DFT results

TiFeCoSi [F-43m]; DFT (r2SCAN); modulus of elasticity in shear 128 GPa; elastic modulus (E) 318 GPa
tetragonal Pt4Cu3Ga [#139]; DFT (r2SCAN); modulus of elasticity in shear 69 GPa; elastic modulus (E) 187 GPa
tetragonal MnFe2Pt [#123]; DFT (r2SCAN); modulus of elasticity in shear 45 GPa; elastic modulus (E) 124 GPa
Sc2FeAl4Ge2 [I4/mmm]; DFT (r2SCAN); modulus of elasticity in shear 61.9 GPa; elastic modulus (E) 154 GPa; Poisson ratio (ν) 0.24; density 4.33 g/cm³; hydrostatic bulk modulus 99.0 GPa; universal anisotropy 0.05
orthorhombic Zn5Al [#38]; DFT (r2SCAN); modulus of elasticity in shear 17.6 GPa; elastic modulus (E) 49.0 GPa; Poisson ratio (ν) 0.39; density 6.56 g/cm³; hydrostatic bulk modulus 62.9 GPa; universal anisotropy 3.1
CsZr3CoP2S2 [R-3m]; DFT-PBEsol; modulus of elasticity in shear 54 GPa; elastic modulus (E) 138 GPa
rhombohedral Y8GeSb3Te4 [#166]; r2SCAN+rVV10; modulus of elasticity in shear 40.7 GPa; elastic modulus (E) 101 GPa; Poisson ratio (ν) 0.24; density 5.97 g/cm³; hydrostatic bulk modulus 66.2 GPa; universal anisotropy 1.1
tetragonal ordered Sr0.5Ca0.5S [#129]; r2SCAN+rVV10; modulus of elasticity in shear 39.2 GPa; elastic modulus (E) 96.0 GPa; Poisson ratio (ν) 0.22; density 3.17 g/cm³; hydrostatic bulk modulus 58.0 GPa; universal anisotropy 0.46